DFT results

r2SCAN+rVV10 predicts that TlGe<sub>2</sub>I<sub>5</sub> (I4/mcm) has a unit cell volume of 1141 Å³, a number of atoms in the cell of 32 and a volume per atom of 35.67 Å³.

r²SCAN predicts that TiCo2Al2 (I4/mmm) has a cell volume V of 133.6 Å³ and a number of atoms in the cell of 10.

TPSS predicts that Al<sub>6</sub>SiGe (P-6m2) has a unit-cell volume of 130.0 Å³ and a number of formula units Z of 1.

r2SCAN+SOC gives Y2In (P63/mmc) a volume of the conventional unit cell (6 atoms) of 170.5 Å³.

GGA-PBEsol gives Ga<sub>2</sub>NAs (R3m) a conventional cell volume (hexagonal axes) of 399.4 Å³ and a number of atoms in the cell of 24.

r2SCAN+U predicts that Na<sub>2</sub>LiNi<sub>3</sub>O<sub>6</sub> (P-1) has a volume of the unit cell of 112.9 Å³ and a number of formula units Z of 1.

r²SCAN gives RhNi<sub>4</sub>Cu<sub>4</sub> (I4/mmm) a conventional cell volume (Z = 2) of 204.2 Å³.

GGA-PBEsol gives NaCl-type copper hydride a conventional cell volume (Z = 4) of 56.09 Å³.

r²SCAN predicts that HfNb<sub>2</sub>TiO<sub>8</sub> (Pm) has a unit cell volume of 139.8 Å³ and a number of formula units Z of 1.

GGA-PBE gives B3 aluminum antimonide a unit cell volume of 240.7 Å³ and a number of atoms in the cell of 8.

r²SCAN predicts that NaTiCl<sub>5</sub> (P1) has a volume of the conventional unit cell (14 atoms) of 430.2 Å³.

r2SCAN+rVV10 predicts that LaNdTe<sub>3</sub> (Pnma) has a conventional cell volume of 670.6 Å³ and a number of atoms in the cell of 20.

r2SCAN+rVV10 predicts that K2NaH3 (P-3m1) has a unit cell volume of 114.8 Å³ and a number of atoms in the cell of 6.

r²SCAN gives ZnHgS<sub>2</sub> (R3m) a unit cell volume (hexagonal axes) of 271.8 Å³ and a number of atoms in the cell of 12.

GGA-PBEsol gives WTi<sub>2</sub>SiC<sub>4</sub> (Pm) a unit cell volume (Z = 2) of 194.6 Å³.

Stillinger-Weber (force field) predicts that Cd<sub>3</sub>Hg<sub>5</sub>Se<sub>4</sub>Te<sub>4</sub> (R3m) has a cell volume V (hexagonal axes, 48 atoms) of 1479 Å³ and a volume per atom of 30.82 Å³.